DFT results

formula, space group, case, theory, remark, result
rhombohedral RaNiBr6, R-3m, -, r2SCAN, -, lowest zone-center optical phonon frequency (negative if imaginary) -26.58 cm⁻¹
monoclinic Ba3In2As4, C2/m, -, r2SCAN+rVV10, -, rms displacement of As along the a axis at 298 K 0.116 Å; rms vibrational amplitude of As in the b direction at 298 K 0.114 Å
tetragonal BaAg2Hg2O4, P4/nbm, -, r2SCAN, -, silver 4d occupation number per atom 9.7; DOS-weighted average of E − E_VBM over occupied Ag 4d states -3.12 eV; barium 5p occupation number per atom 5.9; DOS-weighted average of E − E_VBM over occupied Ba 5p states -11.17 eV; mercury 5d occupation number per atom 9.6; DOS-weighted average of E − E_VBM over occupied Hg 5d states -6.62 eV
polar orthorhombic ZrO2, -, Mo substitutional on Zr (Mo(Zr)), DD-RSH-CAM, further charges may be stable, E(2+/+) - E_VBM 2.75 eV; E_CBM - E(2+/+) 3.69 eV; E(+/0) - E_VBM 2.92 eV; E_CBM - E(+/0) 3.53 eV; E(0/−) - E_VBM 4.18 eV; E_CBM - E(0/−) 2.26 eV